{"compound": "cubic CaZrF6", "space_group": "Fm-3m", "method": "PBEsol, with HSE06's band energies", "ρ_acoustic/ρ_total for holes, to the nearest 5% [%]": 5, "momentum relaxation time τm for holes [fs]": 2, "full-matrix-element hole mobility along the axis where it is largest [cm2/V·s]": 0.0, "magnitude of the Seebeck coefficient at a hole concentration of 10¹⁸ cm⁻³ in that model [μV/K]": 790, "hole density-of-states effective mass (HSE06 bands) [m_0]": 16.01, "hole weighted mobility μw (mobility × DOS mass^(3/2)) [cm2/V·s]": 31}
{"compound": "La6Sb2PTe3", "space_group": "C2/m", "method": "r2SCAN+rVV10", "La–P nearest-neighbor distance [angstrom]": 2.98, "La–Sb nearest-neighbor distance [angstrom]": 3.18, "La–Te nearest-neighbor distance [angstrom]": 3.23}
{"compound": "Pt3Ag", "space_group": "C2/m", "system": "neutral Ag_{Pt} (next to 3 Ag and 9 Pt), supercell of 36 atoms, under silver-rich conditions", "method": "DFT-r2SCAN", "formation energy [eV]": 0.21}
{"compound": "SrMg2Pd2", "space_group": "I4/mmm", "method": "DFT-r2SCAN", "electronic density of states at the Fermi level N(EF) [per eV per atom]": 0.46}